Computed values

## Ta$_{2}$PtC (tantalum platinum carbide) in P6$_{3}$/mmc, #194
DFT (r2SCAN) results
volume of the unit cell: 113.3 Å³
number of formula units Z: 2

## Cd3SeTe2 in P3m1
vdW-DF2 results
volume of the unit cell: 225.9 Å³
number of atoms in the cell: 6

## Li$_{2}$ZnGe (lithium zinc germanide) in F-43m, #216
r2SCAN+D4 results
volume of the unit cell: 224.2 Å³
number of atoms in the cell: 16
volume per atom: 14.01 Å³

## HfMoN2 in P-6m2
DFT (r2SCAN) results
volume of the unit cell (4 atoms): 50.25 Å³

## Hf$_{2}$YSbO$_{8}$ in P1, #1
DFT (PBEsol) results
volume of the unit cell: 144.6 Å³
number of formula units Z: 1

## La$_{5}$Te$_{3}$ (lanthanum telluride) in Pnma, #62
DFT (r2SCAN) results
volume of the unit cell (Z = 4): 1037 Å³

## Li2SrGeO4 in I-42m
hybrid DFT (HSE06) results
volume of the unit cell: 187.8 Å³
number of formula units Z: 2
volume per atom: 11.74 Å³

## Y3AlN4 in P-43m
PET-MAD-S 1.6 (machine-learned potential) results
volume of the unit cell (8 atoms): 128.2 Å³
volume per atom: 16.03 Å³

## In$_{2}$PAs in P-4m2, #115
DFT (r2SCAN) results
volume of the unit cell: 108.3 Å³
number of formula units Z: 1

## Sn3SSe5 in P3m1
rev-vdW-DF2 results
volume of the unit cell (Z = 1): 231.6 Å³
volume per atom: 25.73 Å³

## Co-Ni-Al compound CoNi$_{2}$Al$_{4}$ in C2/m, #12
DFT (PBEsol) results
volume of the unit cell (Z = 2): 170.7 Å³

## Ca-Zn-Co-Al compound CaZnCo$_{2}$Al$_{8}$ in Cmmm, #65
MACE-MPA-0 (machine-learned potential) results
volume of the unit cell (24 atoms): 416.6 Å³
volume per atom: 17.36 Å³

## Mg3Cu2Ga3 in Cmcm
DFT (r2SCAN) results
volume of the unit cell (Z = 4): 543.0 Å³
volume per atom: 16.97 Å³

## YAgO (yttrium silver oxide) in P4/nmm, #129
hybrid DFT (HSE06) results
volume of the unit cell: 112.1 Å³
number of atoms in the cell: 6

## TlFeS$_{2}$ (thallium iron sulfide) in P4$_{2}$/mmc, #131
r2SCAN+rVV10 results
volume of the unit cell (8 atoms): 177.3 Å³

## Sc-Zn-Co-Ga compound ScZnCoGa in F-43m, #216
vdW-DF3-opt1 results
volume of the unit cell (Z = 4): 224.8 Å³
volume per atom: 14.05 Å³

## Sr-Zn-In-Sn compound Sr$_{2}$Zn$_{3}$InSn$_{4}$ in P-4m2, #115
DFT (r2SCAN) results
volume of the unit cell (Z = 1): 258.2 Å³

## K$_{2}$AgI$_{3}$ (potassium silver iodide) in P-3m1, #164
MACE-MPA-0 (machine-learned potential) results
volume of the unit cell: 236.4 Å³
number of formula units Z: 1

## Si$_{3}$P$_{4}$ in P2$_{1}$/m, #11
DFT (r2SCAN) results
volume of the unit cell (Z = 4): 839.4 Å³

## Pd-Au compound PdAu$_{2}$ in Immm, #71
DFT (r2SCAN) results
volume of the unit cell: 100.1 Å³
number of formula units Z: 2

## TaPt$_{2}$Se$_{3}$ (tantalum platinum selenide) in P2$_{1}$/m, #11
r2SCAN+rVV10 results
volume of the unit cell: 257.6 Å³
number of atoms in the cell: 12
volume per atom: 21.47 Å³

## PbKIF$_{2}$ in I4mm, #107
HSE06+D3 results
volume of the unit cell (10 atoms): 237.4 Å³

## Re-Ir compound ReIr$_{5}$ in Cmmm, #65
HSEsol results
volume of the unit cell: 165.8 Å³
number of atoms in the cell: 12
volume per atom: 13.81 Å³

## In4GaB2P7 in Imm2
DFT (PBEsol) results
volume of the unit cell: 557.8 Å³
number of atoms in the cell: 28
volume per atom: 19.92 Å³

## CuSiSbS in R3m, #160
DFT (LDA) results
volume of the unit cell (hexagonal axes, 12 atoms): 248.0 Å³

## Zr$_{5}$GeSb$_{3}$ in P6$_{3}$/mcm, #193
DFT (r2SCAN) results
volume of the unit cell (Z = 2): 381.6 Å³

## Cs2AgAcCl6 in Fm-3m
r2SCAN+rVV10 results
volume of the unit cell (Z = 4): 1349 Å³

## rock-salt tin monoarsenide
SevenNet-0 (machine-learned potential) results
volume of the unit cell (8 atoms): 198.0 Å³
volume per atom: 24.75 Å³

## scandium orthoaluminate (ScAlO$_{3}$) in R-3c, #167
SevenNet-l3i5 (machine-learned potential) results
volume of the unit cell (hexagonal axes): 291.0 Å³
number of atoms in the cell: 30

## Cr$_{2}$Sn$_{3}$Si (chromium tin silicide) in C2, #5
PET-OMat-S (machine-learned potential) results
remark: not the ground state; doubtful: it relaxed to a cell whose proportions differ from the given one's by over 8%
volume of the unit cell: 242.0 Å³
number of atoms in the cell: 12

## CaThC$_{3}$ (calcium thorium carbide) in Cmcm, #63
DFT (r2SCAN) results
volume of the unit cell: 348.6 Å³
number of atoms in the cell: 20

## HfAgSn in P-62m
DFT (PBEsol) results
volume of the unit cell (Z = 3): 180.9 Å³